First-principles data

Crystal & Symmetry & Method & Result \\
\hline
TaFeO$_4$ & P2/c & PET-OMat-S (machine-learned potential) & unit-cell volume 134.9 Å³; number of formula units Z 2 \\
Os$_2$MnV$_2$ & I4mm & DFT (r2SCAN) & cell volume 129.8 Å³; number of formula units Z 2; volume per atom 12.98 Å³ \\
ZnBe2CrN4 & Pc & DFT (r2SCAN) & unit cell volume 146.2 Å³; number of formula units Z 2; volume per atom 9.140 Å³ \\
BeK$_2$GeSe$_4$ & I$\bar{4}$ & r2SCAN+rVV10 & cell volume V 416.6 Å³; number of atoms in the cell 16 \\
AlB$_2$N$_3$ & C2/m & DFT (LDA) & volume of the conventional unit cell (Z = 4) 239.3 Å³ \\
L21 GaVMn$_2$ & - & RPBE & unit-cell volume 202.2 Å³; number of atoms in the cell 16; volume per atom 12.64 Å³ \\
Au$_2$Ti & I4/mmm & MACE-MPA-0 (machine-learned potential) & volume of the unit cell 103.3 Å³; number of formula units Z 2; volume per atom 17.22 Å³ \\
SnAuTe$_3$ & P$\bar{1}$ & r2SCAN+rVV10 & volume of the unit cell 323.5 Å³; number of formula units Z 2 \\